When K2CmF7 (C2/c) is calculated with DFT (r2SCAN), the nearest-neighbour distance d(Cm–F) is 2.14 Å and the nearest-neighbour K–F distance is 2.65 Å. When Zr2InAl (P4/mmm) is calculated with DFT (r2SCAN), the nearest-neighbour Zr–Al distance is 2.96 Å and the shortest In–In bond length is 3.07 Å. When BaCuAl (P4/nmm) is calculated with r2SCAN+rVV10, the nearest-neighbour Cu–Al distance is 2.47 Å and the nearest-neighbour Ba–Cu distance is 3.38 Å. When NbPdTe5 (Pnma) is calculated with r2SCAN+rVV10, the nearest-neighbour Pd–Te distance is 2.68 Å and the nearest-neighbour Nb–Te distance is 2.85 Å. When HfNb3(PO4)6 (R3) is calculated with DFT (r2SCAN), the nearest-neighbour P–O distance is 1.51 Å, the nearest-neighbour Nb–O distance is 1.95 Å and the nearest-neighbour Hf–O distance is 2.04 Å. When C19H17NS2 (P-1) is calculated with r2SCAN+rVV10, the nearest-neighbour C–H distance is 1.08 Å, the nearest-neighbour C–N distance is 1.33 Å, the shortest C–C bond length is 1.39 Å and the nearest-neighbour C–S distance is 1.76 Å. When MgAg2In2 (P-3m1) is calculated with DFT (r2SCAN), the nearest-neighbour Ag–In distance is 2.77 Å and the nearest-neighbour Mg–Ag distance is 2.82 Å. When Hf6CO (C2/m) is calculated with DFT (r2SCAN), the nearest-neighbour Hf–C distance is 2.23 Å and the nearest-neighbour Hf–O distance is 2.25 Å. We ran r2SCAN+U+rVV10 on CrGe2Br6 (C2/m) and found that its nearest-neighbour Cr–Br distance is 2.52 Å and its nearest-neighbour Ge–Br distance is 2.59 Å. We ran r2SCAN+U on Ca2Mn(BO3)2 (P-1) and found that its nearest-neighbour B–O distance is 1.36 Å, its nearest-neighbour Mn–O distance is 2.15 Å and its nearest-neighbour Ca–O distance is 2.41 Å. When Ba4PtAg (C2/c) is calculated with r2SCAN+rVV10, the nearest-neighbour Ba–Pt distance is 3.07 Å and the nearest-neighbour Ba–Ag distance is 3.26 Å. We ran r2SCAN+rVV10 on C13H12N2O3 (P-1) and found that its nearest-neighbour H–N distance is 1.03 Å, its nearest-neighbour C–H distance is 1.08 Å, its nearest-neighbour C–O distance is 1.21 Å and its nearest-neighbour C–N distance is 1.34 Å. We ran DFT (r2SCAN) on Ba2SiO2S2 (P21/m) and found that its nearest-neighbour Si–O distance is 1.63 Å, its nearest-neighbour Si–S distance is 2.13 Å and its nearest-neighbour Ba–O distance is 2.77 Å. When C9H12Cl2CuN4 (P-1) is calculated with r2SCAN+rVV10, the nearest-neighbour N–H distance is 1.03 Å, the nearest-neighbour C–H distance is 1.08 Å, the nearest-neighbour C–N distance is 1.33 Å, the nearest-neighbour Cu–N distance is 1.94 Å, the nearest-neighbour H–Cl distance is 2.15 Å and the nearest-neighbour Cu–Cl distance is 2.21 Å. When Ca2PtTe4O10Cl2 (P-1) is calculated with DFT (r2SCAN), the nearest-neighbour Te–O distance is 1.84 Å, the nearest-neighbour Pt–O distance is 2.02 Å, the nearest-neighbour Ca–O distance is 2.27 Å and the nearest-neighbour Te–Cl distance is 2.84 Å. We ran r2SCAN+rVV10 on BaAu2VSe4 (I222) and found that its nearest-neighbour V–Se distance is 2.36 Å, its nearest-neighbour Au–Se distance is 2.46 Å and its nearest-neighbour Ba–Se distance is 3.36 Å. We ran DFT (r2SCAN) on Ti3Ni4As4 (Pm) and found that its nearest-neighbour Ni–As distance is 2.31 Å and its nearest-neighbour Ti–As distance is 2.49 Å. When Cu2NiTi3(PO4)6 (P1) is calculated with r2SCAN+U, the nearest-neighbour P–O distance is 1.48 Å, the nearest-neighbour Ti–O distance is 1.85 Å, the nearest-neighbour Cu–O distance is 1.97 Å and the nearest-neighbour Ni–O distance is 1.97 Å. We ran DFT (r2SCAN) on VGaAl2 (I-4m2) and found that its nearest-neighbour Ga–Al distance is 2.63 Å and its nearest-neighbour V–Al distance is 2.63 Å. We ran DFT (r2SCAN) on CsEuCr2O8 (P-3m1) and found that its nearest-neighbour Cr–O distance is 1.60 Å, its nearest-neighbour Eu–O distance is 2.29 Å and its nearest-neighbour Cs–O distance is 3.26 Å. When MgPdCuAg (F-43m) is calculated with DFT (r2SCAN), the nearest-neighbour Mg–Ag distance is 2.69 Å, the nearest-neighbour Mg–Pd distance is 2.69 Å and the nearest-neighbour Pd–Cu distance is 2.69 Å. We ran DFT (r2SCAN) on CaIn2Sn (P4/mmm) and found that its nearest-neighbour Ca–Sn distance is 3.27 Å and its shortest In–In bond length is 3.27 Å. We ran DFT (r2SCAN) on InGa2AlS6 (C2/c) and found that its nearest-neighbour Ga–S distance is 2.25 Å, its nearest-neighbour Al–S distance is 2.39 Å and its nearest-neighbour In–S distance is 2.57 Å. When SrNiSi2 (Cmcm) is calculated with DFT (r2SCAN), the nearest-neighbour Ni–Si distance is 2.32 Å and the nearest-neighbour Sr–Si distance is 3.14 Å.